{"formula": "orthorhombic Ag2TeSe4", "sg": "Pbam", "case": "Sb-for-Se substitution (Sb(Se)) (2-fold site), 1 of 16 replaced", "xc": "DFT-LDA", "remark": "doubtful: the cells may differ in a second way, such as a distortion that only some of them made, so their differences needn't come from the stated change", "density of states within about 0.4 eV of the Fermi level [states/eV per atom]": 0.411}
{"formula": "TaFe6P4", "sg": "P-6m2", "xc": "r2SCAN meta-GGA", "resistivity times mean free path along worst axis [×10⁻¹⁶ Ω m²]": 51.6}
{"formula": "Na5Cu3(PO4)4", "sg": "P-1", "xc": "r2SCAN meta-GGA", "mean Bader basin volume (Na) [Å³]": 8.5, "mean Bader basin volume (Cu) [Å³]": 9.9, "mean Bader basin volume (P) [Å³]": 2.8, "mean Bader basin volume (O) [Å³]": 15.4}
{"formula": "orthorhombic MnCrB2", "sg": "Amm2", "xc": "r2SCAN meta-GGA", "shear modulus [GPa]": 214, "Young's modulus [GPa]": 504, "Poisson ratio": 0.18, "density [g/cm³]": 6.37, "hydrostatic bulk modulus [GPa]": 258, "universal anisotropy index": 0.07}
{"formula": "triclinic C7H7N2NdO8", "sg": "P-1", "xc": "HSE06 hybrid DFT", "remark": "4f levels left out", "calculated band gap [eV]": 4.42}
{"formula": "monoclinic C14H14N4S2", "sg": "P21/c", "xc": "r²SCAN+rVV10", "field gradient Vzz (S) [×10²¹ V/m²]": -19.3, "field gradient's asymmetry (S)": 0.87, "quadrupole coupling size (S) [MHz]": 32.4, "highest NQR line (S) [MHz]": 18.1}
{"formula": "orthorhombic Fe3NiO6", "sg": "Cmmm", "xc": "r2SCAN meta-GGA", "volume [Å³ per atom]": 10.3}
{"formula": "triclinic C11H10Br2O2", "sg": "P-1", "xc": "r²SCAN+rVV10", "mean Bader charge (C) [e]": 0.17, "mean Bader charge (H) [e]": 0.08, "mean Bader charge (O) [e]": -1.19, "mean Bader charge (Br) [e]": -0.12}